r2SCAN+rVV10 predicts that Rb<sub>2</sub>Cu<sub>2</sub>GeCl<sub>6</sub> in #12 has an abs(C<sub>Q</sub>) for Cu of 59.8 MHz, a highest nuclear quadrupole resonance frequency of copper of 29.9 MHz, a V<sub>zz</sub>(Ge) of -1.12 ×10²¹ V/m², a (V<sub>xx</sub> − V<sub>yy</sub>)/V<sub>zz</sub> at the Ge site of 0.85, an abs(C<sub>Q</sub>) for Ge of 5.32 MHz and a highest nuclear quadrupole resonance frequency of germanium of 0.833 MHz.
r2SCAN predicts that LaPt<sub>2</sub>ZnGa<sub>2</sub> in #164 has an abs(C<sub>Q</sub>) for Zn of 4.39 MHz, a highest nuclear quadrupole resonance frequency of zinc of 1.32 MHz, a V<sub>zz</sub>(Ga) of 6.98 ×10²¹ V/m², a (V<sub>xx</sub> − V<sub>yy</sub>)/V<sub>zz</sub> at the Ga site of 0.00, an abs(C<sub>Q</sub>) for Ga of 28.9 MHz and a highest nuclear quadrupole resonance frequency of gallium of 14.4 MHz.
r2SCAN+U predicts that SrMn2O4 in Pbcm has an abs(C<sub>Q</sub>) for Mn of 46.4 MHz and a highest nuclear quadrupole resonance frequency of manganese of 13.6 MHz.
r2SCAN+rVV10 gives NaCuSnCl<sub>6</sub> in #163 an abs(C<sub>Q</sub>) for Cl of 31.2 MHz and a highest nuclear quadrupole resonance frequency of chlorine of 16.3 MHz.